First-principles data

[r²SCAN] Cu2Au4Ge in Cmmm, #65: ħω_p = 5.76 eV, rms Fermi velocity ⟨v_F²⟩^(1/2) = 8.14 ×10⁵ m/s, ρλ = 12.7 ×10⁻¹⁶ Ω m², min. plasma freq. = 4.70 eV, maximum Drude plasma frequency = 6.31 eV, ρ × λ (best axis) = 10.2 ×10⁻¹⁶ Ω m²
[r2SCAN+rVV10 with HSE06 band edges] Co(0001) on Zr-ended SrZrO3(010) (orthorhombic perovskite structure): n-type SBH = 2.01 eV
[r²SCAN] Au2InAl3 in P-4m2: absorption cross section per unit volume of a small sphere in water from 400 to 700 nm = 18 μm²/μm³, absorption cross section per unit volume of a small sphere in water from 700 to 1350 nm = 4.2 μm²/μm³
[r²SCAN] Be2SnSiAs4(001) slab in I-4, #82, terminated by half a plane of BeSn over 2 As, from the bulk band edges: surface electron affinity χ = 3.80 eV
[r²SCAN] Ba2HfO4 in Pbam: total magnetic moment per atom = 0.00 μB per atom
[r2SCAN+U] BiMg30MnO32 in P4/mmm: calculated band gap Eg = 0.48 eV
[r2SCAN+rVV10] Na3YNp2Se6 in C2/m, #12: dNN(Y–Se) = 2.88 angstrom, dNN(Np–Se) = 2.93 angstrom, dNN(Na–Se) = 3.00 angstrom
[r2SCAN+U] CuInGaO4 in R3m: Curie transition temperature = 9.0 K, mean-field critical temperature = 17 K, asymptotic Curie temperature = 17 K, magnon bandwidth = 13 meV
[r²SCAN] PaRuB4 in Cmmm, #65: enthalpy of formation = -0.66 eV/atom
[r²SCAN] Sr2MgGa in P4/mmm, #123: compression modulus = 26 GPa
[r²SCAN] Sr3Al3N5 in P-1, #2, absolute temperature 300 K: κ_lat (a axis) = 5.6 W/m-K, b-direction phonon thermal conductivity kph = 5.2 W/m-K, κph ∥ c = 6.1 W/m-K
[DFT-LDA] Au5CuBi4 in I4, (110) surface, 6.1 Å film (remark: doubtful): D(E) averaged from about 0.2 eV below to about 0.2 eV above EF = 0.380 states/eV per atom
[r²SCAN] NdYO2(O2) in Cm, #8, (11-1) slab: surface energy σ = 0.89 J/m2
[derived from Berry phases for the Born charges (r2SCAN+U)] V6O11 in P-1, #2: largest principal value of Z*(V) = 7.08 e
[r2SCAN+U] Na4FeO3 in Cc: elastic modulus c44 = 21.6 GPa, elastic modulus c55 = 25.7 GPa, elastic modulus c66 = 25.3 GPa, elastic modulus c15 = 12.1 GPa, elastic modulus c25 = 3.1 GPa, elastic modulus c35 = -0.7 GPa
[r2SCAN+rVV10] KHg2AlBr4 in P1, #1: density-of-states mass of conduction electrons = 1.3 m0, effective density of states in the conduction band at 300 K = 3.7e+19 cm⁻³, energy distance from the lowest conduction band to the next = 0.66 eV, mh* = 0.45 m0, effective hole mass for density of states calculations = 1.1 m0, effective density of states for holes at T = 300 K = 3e+19 cm⁻³
[r²SCAN] Fe3Ge2 in R-3m: total magnetic moment per atom = 0.00 μB per atom [experimental value: Fe1.5Ge (alloy, Ni2In type, P63/mmc): saturation moment per atom 0.84 μB]
[r²SCAN] ScNb3In2C2 in P3m1, #156: compression modulus = 147 GPa
[r²SCAN] BaYZn3GaO7 in P63mc: Ga NQCC (absolute value) = 8.70 MHz, highest Ga NQR frequency = 4.35 MHz
[r²SCAN] YbPt3Ga2 in P6/mmm: wavelength of the reflectance dip = 550 nm, reflectivity at the bottom of the spectral dip = 61 %
[r²SCAN] Fe3Pt in Fm-3m, #225: shear modulus = 77.3 GPa, elastic modulus = 205 GPa
[r²SCAN] Rb3Ba2NpO6 in C2/m, #12: μ0M = 0.095 T
[r²SCAN] CrAu14Sn in Amm2, #38: enthalpy of formation = -0.01 eV/atom
[r2SCAN+rVV10] Y4GaTe3 in Cmmm, #65: CIE L* = 61, colour parameter a* = 2, colour coordinate b* = 2, chroma C* = 3